Simulation summary

## Ba8Ga7 [#198]
DFT (r2SCAN) results
energy above hull (E_hull): 0.0 meV per atom
atomisation energy per atom: 2.88 eV atom⁻¹
calculated density: 4.78 g cm⁻³

## ordered SnI1.5Br0.5 [#164]
r²SCAN+rVV10 results
average QTAIM charge of Sn: 1.02 e
average QTAIM charge of I: -0.47 e
average QTAIM charge of Br: -0.61 e

## Mn0.25In0.75N [#186], random mixed crystal
DFT (r2SCAN) results
E_f: -0.10 eV atom⁻¹

## Ba2MnZrS6 [P21/c]
DFT (r2SCAN) results
Ba 5d projected DOS at the Fermi level (states/eV per Ba atom): 0.023
Mn 3d projected DOS at the Fermi level (states/eV per Mn atom): 0.053
Zr 4d projected DOS at the Fermi level (states/eV per Zr atom): 0.025
S 3p projected DOS at the Fermi level (states/eV per S atom): 0.15

## ClFRbTl [#156]
r²SCAN+rVV10 results
calculated SOC-corrected minimum direct gap: 3.83 eV

## ScZr2In [I4/mmm]
DFT (r2SCAN) results
elastic shear modulus: 45.8 GPa
Young's modulus: 117 GPa
Poisson's ratio: 0.28
calculated density: 6.31 g cm⁻³
inverse volume compressibility: 87.2 GPa
AU: 0.59

## AsCuOY [#129]
DFT (r2SCAN) results
elastic shear modulus: 33.9 GPa
Young's modulus: 90.2 GPa
Poisson's ratio: 0.33
calculated density: 6.21 g cm⁻³
inverse volume compressibility: 83.5 GPa
AU: 1.4

## Ac2CoO6Sn [#12]
r²SCAN+U shifted to the HSE06 gap results
n(0): 2.06
ε∞: 4.23
real part of the complex refractive index at 589 nm: 2.09
long-wavelength birefringence: 0.031
birefringence at 589 nm: 0.033
Abbe's number: 39